Simulation summary

Q: What does r2SCAN meta-GGA give for the (10-11) HfZrN surface (space group P3m1) (outermost layer Zr, subsurface N)?
A: The work function φ is 3.5 eV.

Task: estimate the BLYP result for Ba8InN4 (space group R-3m).
Answer: V/N 37 Å³ per atom

Q: What does r2SCAN meta-GGA give for SnH2F2 (space group C2/c)?
A: The calculated minimum direct energy gap is 5.829 eV.

Q: What does r2SCAN meta-GGA give for ErMoC2 (space group Pnma)?
A: The interband part of Im ε(ω) at a photon energy of 3 eV is 14 and the interband part of Im ε(ω) at a photon energy of 5 eV is 9.2.

Q: What does r2SCAN+U+rVV10 shifted to the HSE06 gap give for Tl3Fe2Br8 (space group P1)?
A: The refractive index n (λ → ∞) is 2.08, the electronic dielectric constant is 4.34, the refractive index at a wavelength of 589 nm is 2.23, the long-wavelength refractive-index anisotropy is 0.067, the Δn at 589 nm is 0.111 and the direct-transition absorption onset at α = 1 × 10⁴ cm⁻¹ is 1.76 eV.

Measurements on Cs2HgSn3S8 (P212121) find a band gap of 2.72 eV (orthorhombic).
Task: estimate the HISS result for Cs2HgSn3S8 (space group P212121) (based on the r²SCAN-rVV10 crystal structure).
Answer: calculated bandgap 3.0 eV

Q: What does r2SCAN+U give for K2TlUBr8 (space group P2/m)?
A: The electron effective mass is 3.30 m0.

Q: What does r2SCAN+rVV10 give for NbOIBr2 (space group C2)?
A: The 11 component of the elastic stiffness tensor in Voigt notation is 22.9 GPa, the 12 component of the elastic stiffness tensor in Voigt notation is 5.1 GPa, the 13 component of the elastic stiffness tensor in Voigt notation is 6.5 GPa, the 22 component of the elastic stiffness tensor in Voigt notation is 79.2 GPa, the 23 component of the elastic stiffness tensor in Voigt notation is 10.3 GPa and the 33 component of the elastic stiffness tensor in Voigt notation is 39.7 GPa.

Q: What does r2SCAN meta-GGA give for ZrNiP (space group P63/mmc)?
A: The interband part of Im ε(ω) at a photon energy of 3 eV is 13 and the interband part of Im ε(ω) at a photon energy of 5 eV is 12.

Task: estimate the r2SCAN meta-GGA result for neutral v_W in Ba3W2O9 (space group R-3c) (W-rich growth conditions).
Answer: net moment change 0.0 μ_B

Q: What does HSE12s+SOC give for VPt4Si5 (space group P3m1)?
A: The calculated bandgap is 0.0 eV.

Q: What does HSE06 hybrid DFT give for W_In in In0.4O0.6 glass (remark: this method failed its lab check; a learned potential made the glass; only 2 of 5 sites gave a value)?
A: The standard deviation of the (+3/+2) charge transition level above the VBM across sites is 0.10 eV.

Task: estimate the r2SCAN+rVV10 with HSE06 band edges result for a trigonal CaCd2Sb2 (10-11)/tetragonal SnO2 (101) junction, lattice match 2.
Answer: barrier height for holes going from CaCd2Sb2 to SnO2 3.05 eV and barrier height for electrons going from SnO2 to CaCd2Sb2 0.775 eV

Task: estimate the r2SCAN+U result for Ba2NiTe4O10Cl2 (space group P-1) (for T = 300 K).
Answer: cubic anharmonic force as a percentage of the harmonic force at classical thermal displacements 16, four-phonon scattering as a percentage of all scattering of heat-carrying phonons 9 and percentage of lattice thermal conductivity from wave-like tunnelling 17

Task: estimate the r2SCAN+rVV10 result for Ba3CaSe4 (space group Cmmm).
Answer: Ca–Se nearest-neighbor distance 3.10 Å and Ba–Se nearest-neighbor distance 3.23 Å

Task: estimate the r2SCANh result for Mg4CuAg3Sb4 (space group I-4m2).
Answer: formation energy per atom -0.3 eV per atom

Q: What does r2SCAN+rVV10 with HSE06 band edges give for α-V3S (110)/tetragonal Ba2ZrO4 (001) (remark: this method failed a lab check: a barrier's change between two metals on one substrate)?
A: The barrier height ΦBn is 0.54 eV and the barrier height ΦBp is 4.07 eV.

Q: What does r2SCAN meta-GGA give for Y3Pt2Sn3 (space group Cmcm)?
A: The 11 component of the elastic stiffness tensor in Voigt notation is 167 GPa, the 12 component of the elastic stiffness tensor in Voigt notation is 60.7 GPa, the 13 component of the elastic stiffness tensor in Voigt notation is 83.7 GPa, the 22 component of the elastic stiffness tensor in Voigt notation is 172 GPa, the 23 component of the elastic stiffness tensor in Voigt notation is 61.5 GPa and the 33 component of the elastic stiffness tensor in Voigt notation is 148 GPa.

Q: What does r2SCAN meta-GGA give for Cu3Au (space group Pmmn)?
A: The mean Bader effective charge QB of Cu is 0.19 e and the mean Bader effective charge QB of Au is -0.58 e.

Q: What does r2SCAN+rVV10 give for Cs2CaCdCl6 (space group Fm-3m)?
A: The valence-band separation Ev1 − Ev2 is 0.00 eV.

Task: estimate the r2SCAN meta-GGA result for Ta3Nb4Au (space group Pmmm).
Answer: bulk modulus K 192 GPa

Task: estimate the r2SCAN meta-GGA result for rock-salt InN (space group Fm-3m).
Answer: mean Bader effective charge QB of In 1.66 e and mean Bader effective charge QB of N -1.66 e

Q: What does r2SCAN meta-GGA give for TaPd2Ag (space group P4/mmm)?
A: The magnitude of the Pd quadrupole coupling constant is 3.39 MHz, the Pd NQR frequency ν_NQR (highest line) is 1.02 MHz, the electric field gradient (EFG) Vzz at silver nuclei is 1.31 ×10²¹ V/m² and the ηQ(Ag) is 0.00.

Q: What does r2SCAN meta-GGA give for La2Ni5Al5 (space group Pm)?
A: The Drude plasma energy ħΩ_p is 2.55 eV, the root mean square (RMS) electron velocity on the Fermi surface is 2.54 ×10⁵ m/s, the ρλ is 21.2 ×10⁻¹⁶ Ω m², the lowest plasma frequency ωp is 1.66 eV, the maximum Drude plasma frequency is 3.61 eV and the figure of merit ρλ along the optimal transport axis is 10.8 ×10⁻¹⁶ Ω m².

Task: estimate the HSE06 hybrid DFT result for TiB4O8 (space group Pnma).
Answer: total magnetic moment per atom 0.0 μB per atom

Task: estimate the r2SCAN meta-GGA result for Ga4Te3Se3 (space group P1).
Answer: frequency of the lowest Γ-point optical mode (negative values denote imaginary frequencies) 46.09 cm^-1, average high-frequency dielectric constant 7.921 and n_avg (long-wavelength limit, mean over directions) 2.814

Task: estimate the r2SCAN meta-GGA result for Ca4Mn4Sn3Sb (space group P4mm).
Answer: largest local moment 4.10 μ_B, magnetic polarization J 0.00 T, absolute spin polarisation at the Fermi level 0.00 % and lowest energy among non-FM spin configurations, referenced to FM -146 meV per magnetic atom

Q: What does r2SCAN meta-GGA give for Ba3WO6 (space group C2/m)?
A: The electron effective mass along the b axis is 0.56 m0, the effective electron mass at 18° to the c direction is 0.74 m0 and the mn* at 18° to the bc-plane normal is 1.7 m0.

Task: estimate the r2SCAN meta-GGA result for BaB2Se6 (space group Cmce) (remark: without LO-TO splitting).
Answer: ω_max(Γ) 645 cm^-1

Task: estimate the GAM result for the (11-20) SrNiCuSi surface (space group P-6m2) (10.1 Å slab).
Answer: work function φ 3.2 eV

Task: estimate the r2SCAN+rVV10 result for MoZr3STe7 (space group P3m1).
Answer: V/N 28 Å³ per atom

Q: What does r2SCAN meta-GGA give for NbO(AsO4) (space group P4/n) (for T = 300 K)?
A: The phononic part of the thermal conductivity is 9.1 W/mK, the isotopically pure κph is 9.2 W/mK, the κL at 100 nm grain size is 6.0 W/mK, the thermal diffusivity α (lattice only) is 3.9 mm²/s, the CV/V is 2.36 MJ/(m³ K) and the anharmonic phonon line width in % of frequency (heat-capacity-weighted average) is 1.3.